{"compound": "vanadium dioxide", "space_group": "Pnma", "method": "r2SCAN+U", "V-site Vzz [×10²¹ V/m²]": 8.83, "ηQ(V)": 0.05, "V NQCC (absolute value) [MHz]": 11.1, "max. NQR freq. (V) [MHz]": 2.38}
{"compound": "Ca2Si8PoO20", "space_group": "I422", "method": "r²SCAN", "Po-site Vzz [×10²¹ V/m²]": 2.32, "ηQ(Po)": 0.00}
{"compound": "SrLa2YIr", "space_group": "P4/mmm", "method": "r²SCAN", "Sr-site Vzz [×10²¹ V/m²]": 0.28, "ηQ(Sr)": 0.00, "Sr NQCC (absolute value) [MHz]": 2.05, "max. NQR freq. (Sr) [MHz]": 0.342}
{"compound": "ZnInAsTe", "space_group": "R3m", "method": "r2SCAN+rVV10", "Te-site Vzz [×10²¹ V/m²]": 9.71, "ηQ(Te)": 0.00}
{"compound": "M'-gadolinium tantalate", "method": "r²SCAN", "Gd-site Vzz [×10²¹ V/m²]": -8.39, "ηQ(Gd)": 0.22, "Gd NQCC (absolute value) [MHz]": 257, "max. NQR freq. (Gd) [MHz]": 130, "Ta-site Vzz [×10²¹ V/m²]": -28.6, "ηQ(Ta)": 0.23}
{"compound": "HgCo2Cl6", "space_group": "C2/c", "method": "r2SCAN+U+rVV10", "Co-site Vzz [×10²¹ V/m²]": 1.61, "ηQ(Co)": 0.67, "Co NQCC (absolute value) [MHz]": 16.3, "max. NQR freq. (Co) [MHz]": 3.34}
{"compound": "Ta3C2As", "space_group": "P63/mmc", "method": "r²SCAN", "C-site Vzz [×10²¹ V/m²]": -0.07, "ηQ(C)": 0.00, "As-site Vzz [×10²¹ V/m²]": -1.25, "ηQ(As)": 0.00, "As NQCC (absolute value) [MHz]": 9.39, "max. NQR freq. (As) [MHz]": 4.70}
{"compound": "Ru2BrCl5", "space_group": "Pmmn", "method": "r2SCAN+rVV10", "Ru-site Vzz [×10²¹ V/m²]": 10.2, "ηQ(Ru)": 0.05, "Ru NQCC (absolute value) [MHz]": 113, "max. NQR freq. (Ru) [MHz]": 33.9, "Br-site Vzz [×10²¹ V/m²]": -38.6, "ηQ(Br)": 0.32}
{"compound": "CrMn2AlC", "space_group": "P4/mmm", "method": "r²SCAN", "Cr-site Vzz [×10²¹ V/m²]": -12.0, "ηQ(Cr)": 0.18, "Cr NQCC (absolute value) [MHz]": 43.7, "max. NQR freq. (Cr) [MHz]": 22.0, "Mn-site Vzz [×10²¹ V/m²]": -10.1, "ηQ(Mn)": 0.26}
{"compound": "Ti2Rh2Au", "space_group": "P4/mbm", "method": "r²SCAN", "Ti-site Vzz [×10²¹ V/m²]": 3.60, "ηQ(Ti)": 0.39, "Ti NQCC (absolute value) [MHz]": 21.5, "max. NQR freq. (Ti) [MHz]": 4.54, "Rh-site Vzz [×10²¹ V/m²]": -3.90, "ηQ(Rh)": 0.77}
{"compound": "Rb2Hg2Te2Se", "space_group": "C2/m", "method": "r2SCAN+rVV10", "Se-site Vzz [×10²¹ V/m²]": 42.8, "ηQ(Se)": 0.09}
{"compound": "CuNiSnS4", "space_group": "Imma", "method": "r²SCAN", "Cu-site Vzz [×10²¹ V/m²]": 2.15, "ηQ(Cu)": 0.49, "Cu NQCC (absolute value) [MHz]": 11.4, "max. NQR freq. (Cu) [MHz]": 5.93, "Ni-site Vzz [×10²¹ V/m²]": -0.42, "ηQ(Ni)": 0.58}
{"compound": "InAlCr2O6", "space_group": "R3", "method": "r2SCAN+U", "In-site Vzz [×10²¹ V/m²]": 7.52, "ηQ(In)": 0.00, "In NQCC (absolute value) [MHz]": 140, "max. NQR freq. (In) [MHz]": 23.4, "Al-site Vzz [×10²¹ V/m²]": 0.57, "ηQ(Al)": 0.00}
{"compound": "CrSeS", "space_group": "P21/m", "method": "r2SCAN+rVV10", "S-site Vzz [×10²¹ V/m²]": -2.91, "ηQ(S)": 0.60, "S NQCC (absolute value) [MHz]": 4.89, "max. NQR freq. (S) [MHz]": 2.58}
{"compound": "SrInTaO5", "space_group": "C2/c", "method": "r²SCAN", "Sr-site Vzz [×10²¹ V/m²]": 9.90, "ηQ(Sr)": 0.25, "Sr NQCC (absolute value) [MHz]": 73.0, "max. NQR freq. (Sr) [MHz]": 12.1, "In-site Vzz [×10²¹ V/m²]": 6.03, "ηQ(In)": 0.24}
{"compound": "Na4NpSb3Te8", "space_group": "R-3m", "method": "r2SCAN+rVV10", "Sb-site Vzz [×10²¹ V/m²]": 2.35, "ηQ(Sb)": 0.88, "Sb NQCC (absolute value) [MHz]": 30.9, "max. NQR freq. (Sb) [MHz]": 8.33}
{"compound": "Cs3TlCe2Se6", "space_group": "C2/m", "method": "r2SCAN+rVV10", "Tl-site Vzz [×10²¹ V/m²]": 5.25, "ηQ(Tl)": 0.63}
{"compound": "Ca2AgZn3", "space_group": "Fmmm", "method": "r²SCAN", "Ag-site Vzz [×10²¹ V/m²]": 8.80, "ηQ(Ag)": 0.08}
{"compound": "HgMn3I8", "space_group": "R-3m", "method": "r2SCAN+U+rVV10", "Mn-site Vzz [×10²¹ V/m²]": -0.31, "Mn NQCC (absolute value) [MHz]": 2.48, "max. NQR freq. (Mn) [MHz]": 0.744}
{"compound": "SrSc2Zn9", "space_group": "R-3m", "method": "r²SCAN", "Sr-site Vzz [×10²¹ V/m²]": 2.14, "ηQ(Sr)": 0.00, "Sr NQCC (absolute value) [MHz]": 15.8, "max. NQR freq. (Sr) [MHz]": 2.63, "Sc-site Vzz [×10²¹ V/m²]": 1.04, "ηQ(Sc)": 0.00}
{"compound": "SrAu2SnGe", "space_group": "P4/nmm", "method": "r²SCAN", "Sr-site Vzz [×10²¹ V/m²]": 1.74, "ηQ(Sr)": 0.00, "Sr NQCC (absolute value) [MHz]": 12.8, "max. NQR freq. (Sr) [MHz]": 2.13, "Sn-site Vzz [×10²¹ V/m²]": -11.3, "ηQ(Sn)": 0.00}
{"compound": "Ti4TaCo5", "space_group": "P4/mmm", "method": "r²SCAN", "Ta-site Vzz [×10²¹ V/m²]": 4.84, "ηQ(Ta)": 0.00, "Ta NQCC (absolute value) [MHz]": 371, "max. NQR freq. (Ta) [MHz]": 79.5}
{"compound": "wurtz-stannite Ag2CdSnS4", "method": "r2SCAN+rVV10", "Ag-site Vzz [×10²¹ V/m²]": -3.40, "ηQ(Ag)": 0.83, "Cd-site Vzz [×10²¹ V/m²]": 2.00, "ηQ(Cd)": 0.19, "Sn-site Vzz [×10²¹ V/m²]": 1.20, "ηQ(Sn)": 0.28}
{"compound": "C16H22Cl2N2O6PdS2", "space_group": "P-1", "method": "r2SCAN+rVV10", "N-site Vzz [×10²¹ V/m²]": -3.94, "ηQ(N)": 0.09, "N NQCC (absolute value) [MHz]": 1.95, "max. NQR freq. (N) [MHz]": 1.50, "S-site Vzz [×10²¹ V/m²]": -20.8, "ηQ(S)": 0.40}